1. orthorhombic Mg4N2Se [Cmcm]: GGA-PBEsol softest optical mode frequency at q = 0 (negative if unstable) 97.97 cm-1
2. monoclinic Mn5Si [C2/m]: r²SCAN intraband plasma frequency 3.64 eV, root mean square (RMS) electron velocity on the Fermi surface 3.50 ×10⁵ m/s, ρ·λ 14.1 ×10⁻¹⁶ Ω m², minimum plasma energy ħω_p 2.84 eV, largest intraband plasma frequency 4.46 eV, ρλ along the most favorable axis 10.6 ×10⁻¹⁶ Ω m²
3. FrAuPo2 [P4/mbm]: r2SCAN shifted to the HSE06 gap+SOC refractive index n (λ → ∞) 3.43, optical dielectric constant 11.8, refractive index at 589 nm 2.78, optical birefringence (λ → ∞) 1.491, birefringence (λ = 589 nm) 0.013, direct optical absorption onset E_onset at 1 μm⁻¹ 1.02 eV
4. Ta6Fe5Ru [Cmmm]: r²SCAN mean Ta Bader volume 14.5 Å3, mean Fe Bader volume 13.9 Å3, mean Ru Bader volume 18.7 Å3
5. hexagonal Ti3Co3BeB2 [P-62m]: GGA-PBEsol enthalpy of formation -0.67 eV per atom
6. NaCaBr3 [R-3]: r2SCAN+rVV10 average Na Bader charge 0.88 e, average Ca Bader charge 1.56 e, average Br Bader charge -0.81 e
7. orthorhombic Pb2Mg2STe2Se [Amm2]: vdW-DF-cx enthalpy of formation -0.76 eV per atom
8. RbLiTl2BrCl3 [Pm]: GGA-PBEsol average volume per atom 31.4 A^3/atom
9. monoclinic Sr3Mg2As4 [C2/m]: r2SCAN+rVV10 density of states at the Fermi level 0.082 per eV per atom
10. Nb3Cl8 [R-3m]: HSE largest magnitude of the magnetisation integrated over one Nb-centred atomic sphere 0.17 μB
11. MnNbO4 [C2/m], at 300 K: r2SCAN+U frequency at which the normalised accumulated lattice thermal conductivity for 100 nm crystallites reaches 50% 98 cm-1, frequency at which the normalised accumulated lattice thermal conductivity for 100 nm crystallites reaches 90% 306 cm-1
12. triclinic Gd2W4O15 [P-1]: r²SCAN me* (11° from [100]) 4.8 m0, me* at 11° from the (010) plane normal 30 m0
13. CdIn4As4Se [R3m], Cd vacancy: r2SCAN+rVV10 with HSE06 band edges (remark: further charges may be stable) trap level Et − Ev (−/2−) 0.12 eV, trap depth Ec − Et (−/2−) 0.32 eV
14. hexagonal Sc2Co3Sn [P63/mmc]: r²SCAN mean Sc Bader volume 11.4 Å3, mean Co Bader volume 16.4 Å3, mean Sn Bader volume 23.1 Å3
15. orthorhombic ScTaN2O [Fmm2]: GGA-PBEsol ε(0) 28.0
16. tetragonal LaAg2GeSb [P4/nmm]: GGA-PBEsol enthalpy of formation -0.49 eV per atom